DFT results

Formula  Space group  Case  Functional  Remark  Result
Rb8As2Te  Immm, no. 71  -  r²SCAN+rVV10  -  cell volume per atom 40.1 Å^3/atom
barium calcium telluride (BaCa2Te3)  P-3m1, no. 164  -  HSE06  -  calculated min. direct gap 3.00 eV; calculated Eg (with SOC) 1.84 eV; calculated minimum vertical band gap in the presence of SOC 2.76 eV
CdSbP  C2  -  r²SCAN+rVV10  -  cell volume per atom 26.3 Å^3/atom
lithium lanthanum polyphosphate (LiLaP4O12)  C2/c, no. 15  -  r²SCAN  -  average LO phonon energy 66 meV
potassium radium rhenium oxide (KRa2ReO6)  P21/c, no. 14  -  r²SCAN  -  ΔEf -2.42 eV atom⁻¹
mercury gallium selenide (HgGa2Se2)  R-3m, no. 166  -  r²SCAN+rVV10  -  bulk modulus K 27 GPa
orthorhombic MgTi2O5(001) on SiC(110) [F-43m]  -  -  r²SCAN+rVV10  -  ideal work of separation 1.77 J/m^2; minimum atom–atom distance between film and substrate 1.46 Å; interfacial dipole -0.50 eV
intermetallic Gd2ThMg  P4/mmm, no. 123  -  r²SCAN  -  cell volume per atom 30.1 Å^3/atom
KHBr2  I4/mcm, no. 140  -  PBEsol  without LO-TO splitting  maximum zone-center phonon frequency (no LO-TO splitting) 997 cm-1
Cu9SbAs2S12  I-42m, no. 121  conduction-band electrons  HSE06 with spin–orbit coupling  -  peak relaxation-time-normalized power factor at room temperature with S at least 100 μV K⁻¹ in absolute value 5.0 ×10¹⁰ W/(m K² s)
Zr5Ni2Al  I4/mmm  -  r²SCAN  -  shear elastic modulus 44.3 GPa; elastic modulus (E) 118 GPa; Poisson coefficient 0.33; crystallographic density Dx 6.69 g/cm^3; bulk modulus 113 GPa; universal anisotropy index A^U 0.13
strontium palladium phosphide (SrPdP)  P213, no. 198  -  r²SCAN  -  dNN(Pd–P) 2.34 Å; dNN(Sr–P) 3.11 Å
AlAsSSe3  P1, no. 1  [010] axis strained uniaxially by +1.6%  HSE06  -  calculated lowest direct band-gap energy E_dir 2.138 eV; strain-induced change in total energy 0.422 meV per atom; σ (uniaxial, tension positive) 0.306 GPa
junction between GaPSb (Sb fraction 0.5) and AlP, pseudomorphic on GaAs0.61P0.39(110)  -  -  HSE06 with spin–orbit coupling  -  conduction band offset of AlP with respect to GaP0.5Sb0.5 -0.0692 eV; valence band offset of GaP0.5Sb0.5 with respect to AlP 1.50 eV; calculated band gap of GaP0.5Sb0.5 0.710 eV; calculated band gap of AlP 2.14 eV
trirubidium arsenate (Rb3AsO4)  Pnma, no. 62  (100) surface plane, O-terminated, with 2 Rb beneath, from the bulk band edges  r²SCAN  -  E_vac − E_VBM 5.56 eV
Y2SnSi2  P4/mbm  -  r²SCAN  -  4d-projected electron count per Y site in the occupied bands 2.2; yttrium 4d band centre (filled states only, Fermi level at zero) -2.78 eV; 5s-projected electron count per Sn site in the occupied bands 1.5; tin 5s band centre (filled states only, Fermi level at zero) -7.25 eV; 5p-projected electron count per Sn site in the occupied bands 2.6; tin 5p band centre (filled states only, Fermi level at zero) -3.52 eV
intermetallic Sc6Pd5In  Immm, no. 71  -  r²SCAN  -  5p-projected electron count per In site in the occupied bands 2.8; indium 5p band centre (filled states only, Fermi level at zero) -2.48 eV
Mn2Pt5Ga  Pbam  -  r²SCAN  -  3d-projected electron count per Mn site in the occupied bands 5.5; manganese 3d band centre (filled states only, Fermi level at zero) -2.94 eV; 5d-projected electron count per Pt site in the occupied bands 9.1; platinum 5d band centre (filled states only, Fermi level at zero) -3.41 eV; 4s-projected electron count per Ga site in the occupied bands 1.2; gallium 4s band centre (filled states only, Fermi level at zero) -7.74 eV
LaFe2GeSi  I4mm  -  r²SCAN  -  on-site magnetic moment m_Fe 2.76 Bohr magnetons; on-site magnetic moment m_Ge -0.07 Bohr magnetons; on-site magnetic moment m_Si -0.07 Bohr magnetons
intermetallic FePd12Ga3  P4/mmm, no. 123  -  r²SCAN  -  zz component of the Fe electric-field-gradient tensor in its principal axis system -0.13 ×10²¹ V/m²; ηQ(Fe) 0.00
VSrOSe2  C2/m, no. 12  -  r²SCAN  -  4d-projected local density of states at the Fermi level per eV per strontium atom 0.020; 3d-projected local density of states at the Fermi level per eV per vanadium atom 0.79; 2p-projected local density of states at the Fermi level per eV per oxygen atom 0.025; 4p-projected local density of states at the Fermi level per eV per selenium atom 0.26
lanthanum copper silicide (LaCuSi)  P63/mmc, no. 194  -  r²SCAN  -  average atomic basin volume of lanthanum from Bader analysis 22.3 Å³; average atomic basin volume of copper from Bader analysis 17.8 Å³; average atomic basin volume of silicon from Bader analysis 24.4 Å³
strontium titanium niobium oxide (Sr2TiNbO6)  P4/mmm, no. 123  -  r²SCAN+U  -  abs(CQ) for Ti 7.18 MHz; highest Ti NQR frequency 1.54 MHz; zz component of the Nb electric-field-gradient tensor in its principal axis system 1.48 ×10²¹ V/m²; ηQ(Nb) 0.00; abs(CQ) for Nb 11.5 MHz; highest Nb NQR frequency 1.91 MHz
intermetallic ScMnRuAl  F-43m, no. 216  -  r²SCAN  -  average manganese spin moment with its induced spin polarisation included 3.1 Bohr magnetons